{"formula": "orthorhombic indium monosulfide", "sg": "Pnnm", "xc": "r2SCAN", "unit-cell volume [Å³]": 198.8, "number of formula units Z": 4}
{"formula": "NaCu3O2", "sg": "R-3m", "xc": "WC", "volume of the unit cell (hexagonal axes, Z = 3) [Å³]": 256.2}
{"formula": "HfTiCl8", "sg": "P2", "xc": "PET-MAD-S 1.6+D3(BJ) (machine-learned potential)", "volume of the unit cell [Å³]": 259.7, "number of atoms in the cell": 10}
{"formula": "Y3GeN", "sg": "Pm-3m", "xc": "r2SCAN", "volume of the conventional unit cell (5 atoms) [Å³]": 104.3, "volume per atom [Å³]": 20.85}
{"formula": "CaFe2O4-type CaCo2O4", "xc": "r2SCAN", "volume of the unit cell [Å³]": 260.4, "number of atoms in the cell": 28}
{"formula": "cubic pyrochlore calcium pyrotantalate", "xc": "B3LYP+SOC", "unit cell volume (88 atoms) [Å³]": 1160, "volume per atom [Å³]": 13.18}
{"formula": "Lu2BiZrO4", "sg": "P4/mmm", "xc": "r2SCAN", "cell volume V (Z = 1) [Å³]": 125.9, "volume per atom [Å³]": 15.74}
{"formula": "In2Al2NAs3", "sg": "P-4m2", "xc": "PBEsol", "conventional cell volume (8 atoms) [Å³]": 175.8}
{"formula": "ScZrTaO6", "sg": "P42nm", "xc": "r2SCAN", "unit-cell volume [Å³]": 219.2, "number of formula units Z": 2}
{"formula": "GdPd2GaSi2", "sg": "Cmmm", "xc": "PBEsol", "cell volume [Å³]": 196.5, "number of formula units Z": 2}
{"formula": "WZr2TiN4", "sg": "Pmm2", "xc": "PBEsol", "unit cell volume (Z = 1) [Å³]": 84.68}
{"formula": "Ag2RaSiS4", "sg": "I-42m", "xc": "PBEsol+SOC", "volume of the unit cell (Z = 2) [Å³]": 364.7}
{"formula": "Eu2SeTe", "sg": "R-3m", "xc": "SevenNet-l3i5 (machine-learned potential)", "cell volume V (hexagonal axes) [Å³]": 389.1, "number of formula units Z": 3}
{"formula": "Pb2HfSnO6", "sg": "P4/mmm", "xc": "PBEsol", "conventional cell volume [Å³]": 136.8, "number of atoms in the cell": 10}
{"formula": "Ti2PtNiGe2", "sg": "R3m", "xc": "MACE-MPA-0 (machine-learned potential)", "unit cell volume (hexagonal axes, Z = 3) [Å³]": 300.5, "volume per atom [Å³]": 16.69}
{"formula": "NbBeAlH8", "sg": "P-42m", "xc": "r2SCAN", "conventional cell volume [Å³]": 96.58, "number of atoms in the cell": 11}